DFT results

At the r2SCAN level, CoFe3 in P4/nmm shows a hyperbolic bandwidth of 0.00 eV and a mean ε2 over 800–2500 nm (interband only, no Drude term) of 21.
At the r2SCAN level, InNi2Si in P63/mmc shows a hyperbolic bandwidth of 0.00 eV and a mean ε2 over 800–2500 nm (interband only, no Drude term) of 19.
At the r2SCAN level, AgSbSeS in P4/mmm shows a hyperbolic bandwidth of 0.00 eV and a mean ε2 over 800–2500 nm (interband only, no Drude term) of 49.
At the r2SCAN level, ZnPd2Mg8 in C2/m shows a hyperbolic bandwidth of 0.00 eV and a mean ε2 over 800–2500 nm (interband only, no Drude term) of 50.
At the r2SCAN level, Sn3ZnRh4Ca2 in P-4m2 shows a hyperbolic bandwidth of 0.00 eV and a mean ε2 over 800–2500 nm (interband only, no Drude term) of 39.
According to r2SCAN, InZn3Au4La2 in P-4m2 has a hyperbolic bandwidth of 0.00 eV and a mean ε2 over 800–2500 nm (interband only, no Drude term) of 46.
According to r2SCAN, Sn3AlPt4Y2 in P-4m2 has a hyperbolic bandwidth of 0.00 eV and a mean ε2 over 800–2500 nm (interband only, no Drude term) of 28.
At the r2SCAN level, GaIn4IrLa in P4/mmm shows a hyperbolic bandwidth of 0.00 eV and a mean ε2 over 800–2500 nm (interband only, no Drude term) of 33.
According to r2SCAN, GaIn6 in C2/m has a hyperbolic bandwidth of 0.00 eV and a mean ε2 over 800–2500 nm (interband only, no Drude term) of 42.
At the r2SCAN level, InAg2Mg2 in C2/c shows a hyperbolic bandwidth of 0.00 eV and a mean ε2 over 800–2500 nm (interband only, no Drude term) of 32.
According to r2SCAN, Sn6MgLa in P4/mmm has a hyperbolic bandwidth of 0.00 eV and a mean ε2 over 800–2500 nm (interband only, no Drude term) of 77.
At the r2SCAN level, TiHfSi in P-62m shows a hyperbolic bandwidth of 0.00 eV and a mean ε2 over 800–2500 nm (interband only, no Drude term) of 35.
At the r2SCAN level, Cu2CaSrGe2 in P-3m1 shows a hyperbolic bandwidth of 0.12 eV and a mean ε2 over 800–2500 nm (interband only, no Drude term) of 13.
At the r2SCAN+rVV10 level, Bi2AuSm in P4/nmm shows a hyperbolic bandwidth of 0.00 eV and a mean ε2 over 800–2500 nm (interband only, no Drude term) of 35.
According to r2SCAN, Al11Sr3 in Immm has a hyperbolic bandwidth of 0.00 eV and a mean ε2 over 800–2500 nm (interband only, no Drude term) of 44.
According to r2SCAN, Cu6PdGe2 in Immm has a hyperbolic bandwidth of 0.00 eV and a mean ε2 over 800–2500 nm (interband only, no Drude term) of 49.